First-principles data

Cd5 S3 Se2 (R3m) by PET-MAD-S 1.6 (machine-learned potential) -> volume of the unit cell (hexagonal axes) 800.4 Å³, number of formula units Z 3, volume per atom 26.68 Å³
Hf2Te3Se5 (Pm) by HISS -> volume of the unit cell 270.8 Å³, number of formula units Z 1
SrAlInGe2O8 (P3) by MACE-MPA-0 (machine-learned potential) -> volume of the unit cell 211.9 Å³, number of atoms in the cell 13
Al5 Mo3 (Fmm2) by HSEsol -> volume of the unit cell (32 atoms) 481.2 Å³, volume per atom 15.04 Å³
Y3Sc2AlN6 (P2/m) by r2SCAN -> volume of the unit cell (Z = 1) 153.9 Å³, volume per atom 12.82 Å³
rock-salt YS (Fm-3m) by PBE -> volume of the unit cell (8 atoms) 169.0 Å³
O6 Sn1 Ti2 (P42/mnm) by r2SCAN -> volume of the unit cell (18 atoms) 197.5 Å³
Li1 S3 Sb1 Sr4 (P63/mmc) by r2SCAN+rVV10 -> volume of the unit cell 493.6 Å³, number of formula units Z 2